Calculated properties

According to DFT-r2SCAN, orthorhombic Sc₁₁Mg₁₃ intermetallic in Cmmm has a total magnetic moment per atom of 0.02 μB/atom.
At the DFT-r2SCAN level, monoclinic aluminum molybdenum oxide (Al₂MoO₅) in C2/m shows a total magnetic moment per atom of 0.00 μB/atom.
At the DFT-r2SCAN level, Hf2FeAl3 in P63/mmc shows a total magnetic moment per atom of 0.00 μB/atom.
According to DFT-r2SCAN, monoclinic EuThGe₂O₇ in C2 has a total magnetic moment per atom of 0.63 μB/atom.
At the DFT-r2SCAN level, Ca6VN5 in P63/mcm shows a total magnetic moment per atom of 0.00 μB/atom.
At the DFT-PBEsol level, cubic RuCuIr₂ intermetallic in Fm3̄m (remark: doubtful: two programs disagree under PBEsol) shows a total magnetic moment per atom of 0.40 μB/atom.
At the DFT-r2SCAN level, Sr2AgNpS5 in Cmc21 shows a total magnetic moment per atom of 0.00 μB/atom.
According to DFT (LDA), rhombohedral Ga₇Ge₉Te₈ in R3m has a total magnetic moment per atom of 0.00 μB/atom.
According to DFT-r2SCAN, hexagonal Sr₂Ca₇ intermetallic in P6̄2m has a total magnetic moment per atom of 0.09 μB/atom.
At the DFT (LDA) level, cubic MnPd₂Ga intermetallic in Fm3̄m shows a total magnetic moment per atom of 1.00 μB/atom.
According to DFT-r2SCAN, tetragonal WCrPt₆ intermetallic in P4/mmm has a total magnetic moment per atom of 0.55 μB/atom.
At the DFT-r2SCAN level, hexagonal manganese indium carbide (Mn₂InC) in P6₃/mmc shows a total magnetic moment per atom of 0.00 μB/atom.
According to DFT-r2SCAN, rhombohedral ordered MnFe₂Ge₀.₅Si₀.₅ in R3̄m has a total magnetic moment per atom of 0.00 μB/atom.
According to DFT-r2SCAN, orthorhombic Y₂Au intermetallic in Cmc2₁ has a total magnetic moment per atom of 0.00 μB/atom.
At the DFT-r2SCAN level, Y3AgN in Imma shows a total magnetic moment per atom of 0.00 μB/atom.
According to DFT-r2SCAN, tetragonal yttrium aluminum silicide (Y₁₆AlSi₁₁) in P4̄ has a total magnetic moment per atom of 0.00 μB/atom.
According to v2-sregTM, a (100) surface slab of Co₃Ga intermetallic (ca. 7 Å thick) has a total magnetic moment per atom of 1.12 μB/atom.
According to r2SCAN+rVV10, monoclinic thallium hafnium selenide (Tl₂HfSe₃) in P2₁/m has a total magnetic moment per atom of 0.00 μB/atom.
At the DFT-r2SCAN level, monoclinic sodium chromium tin sulfide (NaCrSnS₄) in Pm shows a total magnetic moment per atom of 0.00 μB/atom.
According to DFT-r2SCAN, trigonal Ce₂CN₂O₂ in P3̄m1 (in the Sm₂CN₂O₂ lattice) has a total magnetic moment per atom of 0.29 μB/atom.
At the r2SCAN+U level, Mg30ZnSnO32 in P4/mmm shows a total magnetic moment per atom of 0.00 μB/atom.
At the r2SCAN+U level, orthorhombic sodium iron fluoride (NaFeF₃) in Cmcm shows a total magnetic moment per atom of 0.00 μB/atom.
According to DFT-r2SCAN, rhombohedral sodium plutonium tin sulfide (Na₃Pu₃SnS₈) in R3̄m has a total magnetic moment per atom of 1.00 μB/atom.
At the DFT-r2SCAN level, TlInO2(OH)2 in Pm shows a total magnetic moment per atom of 0.00 μB/atom.
At the DFT-PBEsol level, hcp Ir shows a total magnetic moment per atom of 0.00 μB/atom.
At the DFT-r2SCAN level, NiPt in I4/mmm shows a total magnetic moment per atom of 0.59 μB/atom. When NiPt (disordered, Fm-3m) is measured, the saturation moment per atom is 0.25 μB (disordered, vibrating sample magnetometer).
At the r2SCAN-L level, Ca3Fe2O5 in Immm shows a total magnetic moment per atom of 0.65 μB/atom.
At the revTPSS level, orthorhombic SrCoAl₄ intermetallic in Pmma shows a total magnetic moment per atom of 0.00 μB/atom.
According to DFT-r2SCAN, orthorhombic EuAuIn₂ intermetallic in Cmcm has a total magnetic moment per atom of 1.77 μB/atom.
According to OFR2, AuBe5-type ZrNi₅ in F4̄3m has a total magnetic moment per atom of 0.10 μB/atom.
According to TM, orthorhombic niobium ruthenium iridium oxide (Nb₂RuIrO₈) in Imm2 (+1% isotropic strain within the (001) plane) has a total magnetic moment per atom of 0.08 μB/atom.
According to DFT-r2SCAN, cubic yttrium indium oxide (Y₃In₅O₁₂) in Ia3̄d has a total magnetic moment per atom of 0.00 μB/atom.